r2SCAN+rVV10 run on CdPo [F-43m], temperature: 300 finished: four-phonon scattering fraction for heat-carrying modes at 300 K from the Boltzmann transport equation with r2SCAN = 65.7 %, phonon mean free path at 50% cumulative lattice thermal conductivity at 300 K (BTE, r2SCAN) = 95.9 nm
r2SCAN run on VLiS2 [P6_3/mmc], temperature: 300 finished: four-phonon scattering fraction for heat-carrying modes at 300 K from the Boltzmann transport equation with r2SCAN = 10.2 %, phonon mean free path at 50% cumulative lattice thermal conductivity at 300 K (BTE, r2SCAN) = 20.8 nm
r2SCAN run on SnCu2Se2S [Cc], temperature: 300 finished: four-phonon scattering fraction for heat-carrying modes at 300 K from the Boltzmann transport equation with r2SCAN = 12.8 %, phonon mean free path at 50% cumulative lattice thermal conductivity at 300 K (BTE, r2SCAN) = 136.5 nm